triclinic Ag2 B1 Ga1 S1 Se3 (P1) / r2SCAN+D3(BJ)-ATM / atomic volume 20.7 Å³ per atom
tetragonal Cu1 Hf1 Ti1 (I4mm) / WC / atomic volume 16.4 Å³ per atom
Gd2Zr2O7 (Fd-3m) / r2SCAN meta-GGA / atomic volume 13.4 Å³ per atom
tetragonal Cu3 Pd5 (I4mm) / r2SCAN meta-GGA / atomic volume 13.7 Å³ per atom
tetragonal P1 Pd2 Pt4 Y2 (I4/mmm) / r2SCAN meta-GGA / atomic volume 17.6 Å³ per atom
rhombohedral Ca14 Si19 (R-3c) / r2SCAN meta-GGA / atomic volume 22.4 Å³ per atom
rhombohedral C2 Si1 V1 (R3m) / r2SCAN meta-GGA / atomic volume 10.9 Å³ per atom
orthorhombic Cd3 S2 Se1 (Imm2) / r2SCAN meta-GGA / atomic volume 26.5 Å³ per atom
NdAlSi2 (P-3m1) / HISS / atomic volume 20.4 Å³ per atom
monoclinic Mg1 Rb2 Te4 Th1 (P2/m) / r2SCAN+rVV10 / atomic volume 37.0 Å³ per atom
tetragonal Fe1 Ga1 Pt2 (I4/mmm) / PET-OMat-S (machine-learned potential) / atomic volume 14.5 Å³ per atom
SbCrF6 (R-3) / HSE06 hybrid DFT (remark: doubtful: it relaxed to a cell whose proportions differ from the given one's by over 8%) / atomic volume 16.4 Å³ per atom
orthorhombic Ba1 Cu6 La9 N12 Sr2 (Amm2) / r2SCAN meta-GGA / atomic volume 17.8 Å³ per atom
rhombohedral Hg1 Pb3 Sn1 Te5 (R3m) / DFT (PBEsol) / atomic volume 31.6 Å³ per atom
orthorhombic Ge3 Mn2 Pd1 Sc3 (Amm2) / r2SCAN meta-GGA / atomic volume 17.3 Å³ per atom
cubic Br6 In2 W1 (Fm-3m) / BEEF-vdW / atomic volume 33.1 Å³ per atom